Simulation summary

Compound	Space group	Theory	Remark	ΔE_f [eV per atom]
hexagonal SnGaPu	P6/mmm	DFT-r2SCAN	doubtful: it includes the strain energy of another functional's geometry	-0.4
monoclinic SnZnSbP	Cc	r2SCAN+rVV10	-	-0.1
rhombohedral PtPdS2	R-3	DFT-HSE06	-	-0.5
LaYCu2Ga2	P-3m1	DFT-r2SCAN	-	-0.5
perovskite ZrBaS3	-	DFT-PBEsol	-	-1.9
tetragonal Pt2Zr2Mg	P4/mbm	DFT-r2SCAN	-	-1.0
tetragonal NiPt3	P4/mmm	DFT-PBEsol	-	0.0
triclinic C22H32N12O10Zn	P-1	r2SCAN+rVV10	-	-0.4
Mg2ZnSn2	Ibam	DFT-r2SCAN	-	0.0
orthorhombic KHSi2O5	Pnma	DFT-r2SCAN	-	-2.6
monoclinic HgMg5O6	P2/m	DFT-r2SCAN	-	-2.5
trigonal AlGa4BAs6	P3m1	vdW-DF2	-	-0.2